DFT results

With r2SCAN+rVV10 shifted to the HSE06 gap, we obtain for rubidium tetrabromopalladate(II) (Rb<sub>2</sub>PdBr<sub>4</sub>) (space group No. 123) a calculated E<sub>onset</sub> − E<sub>g</sub> of 0.91 eV, a photon energy at which the direct absorption coefficient reaches 10 μm⁻¹ of 3.84 eV, an α<sub>dir</sub>(589 nm) of 0.00 per μm and a η<sub>max</sub> of an ideal 0.5 μm thick solar cell (direct transitions only) of 1.4 %.
With rSCAN, we obtain for Sc3As2S (space group P-3m1) (+3.6% biaxial strain in the (0001) plane, other dimensions held) a DOS within ~0.2 eV of E<sub>F</sub> of 0.332 states/eV per atom.